Computed values

K2TlCl3 [Cmmm]
functional: r2SCAN+rVV10
cell volume V: 635.8 Å³
number of formula units Z: 4

intermetallic Zr2AuZn [Pmm2]
functional: PET-OMat-S (machine-learned potential)
cell volume V: 76.85 Å³
number of formula units Z: 1
volume per atom: 19.21 Å³

LiZrNO [P-6m2]
functional: rMS-RPBEl
unit cell volume: 49.54 Å³
number of formula units Z: 1

hollandite TiO2 [I4/m]
functional: PET-MAD-S 1.6 (machine-learned potential)
unit cell volume (Z = 8): 307.6 Å³

In4AlPBi4 [Imm2]
functional: r2SCAN
unit-cell volume (20 atoms): 682.1 Å³

Fe3Sn2 [R-3m]
functional: MACE-MPA-0 (machine-learned potential)
unit cell volume (hexagonal axes, 30 atoms): 488.2 Å³

thenardite (Na2SO4)
functional: BLYP
cell volume: 755.4 Å³
number of atoms in the cell: 56
volume per atom: 13.49 Å³

tetragonal rutile SnO2
functional: CHGNet 0.3.0 (machine-learned potential)
unit-cell volume: 75.57 Å³
number of formula units Z: 2

mercury zinc sulfide Hg3Zn4S7 [I-4m2]
functional: Stillinger-Weber (force field)
volume of the conventional unit cell: 614.4 Å³
number of atoms in the cell: 28

HfGaAl [P4/nmm]
functional: MACE-MPA-0 (machine-learned potential)
volume of the conventional unit cell (6 atoms): 104.6 Å³

cesium lithium mercury sulfide CsLiHgS2 [P3m1]
functional: r2SCAN+rVV10
cell volume (5 atoms): 129.4 Å³

yttrium scandium oxide Y3ScO6 [R-3]
functional: MACE-MPA-0 (machine-learned potential)
cell volume (hexagonal axes, 60 atoms): 869.7 Å³
volume per atom: 14.49 Å³

intermetallic PtLi [Pmmn]
functional: r2SCAN
volume of the conventional unit cell: 56.64 Å³
number of formula units Z: 2

Nb2W3C2N3 [Pm]
functional: LDA
conventional cell volume: 102.2 Å³
number of atoms in the cell: 10

intermetallic LaPd2Al2 [P4/nmm]
functional: HSE06
conventional cell volume: 197.3 Å³
number of atoms in the cell: 10

intermetallic FeCoNi [Imm2]
functional: PBEsol
unit cell volume (Z = 2): 64.08 Å³

NiAs-type TiTe
functional: BEEF-vdW
conventional cell volume (4 atoms): 86.00 Å³

intermetallic Pt5PdCu4 [P4/mmm]
functional: MACE-MPA-0 (machine-learned potential)
unit-cell volume (10 atoms): 141.5 Å³
volume per atom: 14.15 Å³

Fr3CsAt4 [Im-3m]
functional: PBEsol
cell volume V: 809.7 Å³
number of atoms in the cell: 16
volume per atom: 50.61 Å³

zinc iridium bromide ZnIrBr6 [P3]
functional: r2SCAN
volume of the conventional unit cell: 648.5 Å³
number of atoms in the cell: 24

ordered AlTe0.5Se0.5 [P-6m2]
functional: r2SCAN+D4
unit cell volume (8 atoms): 226.7 Å³
volume per atom: 28.33 Å³

MgHgTe2 [Pmn21]
functional: PBEsol
unit cell volume: 271.2 Å³
number of formula units Z: 2

Li2IrTeSe5 [P212121]
functional: r2SCAN
cell volume: 763.9 Å³
number of atoms in the cell: 36
volume per atom: 21.22 Å³

ZnCdAt4 [P2221]
functional: r2SCAN
volume of the conventional unit cell: 531.5 Å³
number of formula units Z: 2